Simulation summary

PBEsol+DMFT predicts that intermetallic Zr<sub>3</sub>Rh<sub>2</sub>NiGa<sub>3</sub> (P-62m) has a Sommerfeld coefficient γ of 15.138 mJ/(mol K²).